Calculated properties

At the r²SCAN level, Na8As2Te (R-3m) shows a density of 2.61 g/cm³, an energy above competing phases of 12 meV/atom and a cohesive energy of 2.21 eV/atom.
At the r2SCAN+rVV10 level, trigonal magnesium bromide (0001)/titanium dioxide (101) [I4_1/amd] shows a work of separation of 0.219 J/m², a shortest distance across of 3.03 Å and an interface dipole of -0.130 eV.
According to r²SCAN, a (112)-oriented CrTiGe surface (Pnma) has a work function of 4.32 eV.
At the r2SCAN+rVV10 level, NpLiKTe3 (P2_1/m) shows a mean Bader charge (K) of 0.82 e, a mean Bader charge (Li) of 0.87 e, a mean Bader charge (Np) of 1.71 e and a mean Bader charge (Te) of -1.13 e.
According to DD-RSH-CAM, interstitial Ti in HfTi3O8 (P-1) has a transition level above valence band (+4/+3) of 2.94 eV, a transition level below conduction band (+4/+3) of 1.93 eV and a transition level above valence band (+3/+2) of 3.69 eV.
At the OFR2 level, GaCoMn (I4mm) shows a density of states within about 0.2 eV of the Fermi level of 0.668 states/eV per atom, a mean Fermi velocity of 3.355 10⁵ m/s, a spin polarisation near the Fermi level of -41.96 % and a largest spin moment on one atom of 3.353 μB.
At the r²SCAN level, AlLa2O4 (I4/mmm) shows a density of 6.85 g/cm³, an energy above competing phases of 105 meV/atom, a cohesive energy of 6.65 eV/atom and a states at Fermi level of 0.26 per eV per atom.
At the r²SCAN level, chromium(III) borate (CrBO3) (R-3c) shows a largest atomic moment of 2.44 μB, a magnetisation of 0.00 T and a lead of parallel spins over the best other order of -3 meV per magnetic atom.